{"compound": "SrCaBiAmO6", "space_group": "P-1", "method": "r2SCAN meta-GGA", "NN Am–O separation [angstrom]": 2.12, "NN Bi–O separation [angstrom]": 2.29, "NN Ca–O separation [angstrom]": 2.33, "NN Sr–O separation [angstrom]": 2.50}
{"compound": "KLiZnSe2", "space_group": "I-4m2, no. 119", "method": "r2SCAN meta-GGA", "NN Li–Se separation [angstrom]": 2.51, "NN Zn–Se separation [angstrom]": 2.51, "NN K–Se separation [angstrom]": 3.52}
{"compound": "ScAu5", "space_group": "C2/m, no. 12", "method": "r2SCAN meta-GGA", "NN Au–Au separation [angstrom]": 2.87, "NN Sc–Au separation [angstrom]": 2.90}
{"compound": "SrAl2H8", "space_group": "C2/m", "method": "r2SCAN meta-GGA", "NN Al–H separation [angstrom]": 1.61, "NN Sr–H separation [angstrom]": 2.44}
{"compound": "YInTe2", "space_group": "R3m, no. 160", "method": "r²SCAN+rVV10", "NN Y–Te separation [angstrom]": 3.08, "NN In–Te separation [angstrom]": 3.39}
{"compound": "Ca5Ni2", "space_group": "C2/c", "method": "r2SCAN meta-GGA", "NN Ca–Ni separation [angstrom]": 2.82}
{"compound": "CuSO4", "space_group": "P21/m, no. 11", "method": "r²SCAN+rVV10", "NN S–O separation [angstrom]": 1.45, "NN Cu–O separation [angstrom]": 1.98}
{"compound": "SrMgZn2In", "space_group": "Imm2, no. 44", "method": "r2SCAN meta-GGA", "NN Mg–Zn separation [angstrom]": 2.70, "NN Zn–Zn separation [angstrom]": 2.73, "NN Zn–In separation [angstrom]": 2.75, "NN Sr–Zn separation [angstrom]": 3.33}